Calculated properties

Crystal; Symmetry; Case; Method; Average Ti 2p3/2 binding energy in the initial-state approximation [eV]; Maximum Ti 2p3/2 BE difference between sites (initial-state estimate) [eV]
Ti3SiC2; P63/mmc; element: Ti; r²SCAN, initial state alone; 453.76; 0.06